Computed values

We ran PBEsol on TaZrCN (space group P63mc, no. 186) and found that its volume of the conventional unit cell is 93.19 Å³, its number of formula units Z is 2 and its volume per atom is 11.65 Å³.